First-principles data

As2 Mn1 O4 in P4_2/mbc, tetragonal by r²SCAN+U => calculated least direct gap 2.33 eV
GST124 in R3m, rhombohedral by HSE06 hybrid DFT => calculated least direct gap 0.46 eV, calculated band gap with spin-orbit coupling 0.00 eV
Ga1 O12 Pu3 Rb2 in C2/m, monoclinic by HSE06 hybrid DFT => calculated least direct gap 2.47 eV
barium manganate(V) in R-3m, rhombohedral by HSE06 hybrid DFT => calculated least direct gap 3.54 eV
C14H14O7Zn in P2_1, monoclinic by r²SCAN+rVV10 => calculated least direct gap 2.92 eV
Fe2 O5 Sr3 in Immm, orthorhombic by HSE06 hybrid DFT => calculated least direct gap 2.34 eV, density 5.21 g/cm³, energy above competing phases 0 meV/atom
double perovskite NaLaFeWO6 by r²SCAN+U => calculated least direct gap 2.01 eV, calculated band gap with spin-orbit coupling 1.88 eV
stannite CZTS by HSE06 hybrid DFT => calculated least direct gap 1.16 eV, calculated band gap with spin-orbit coupling 1.15 eV, calculated least direct gap with spin-orbit coupling 1.15 eV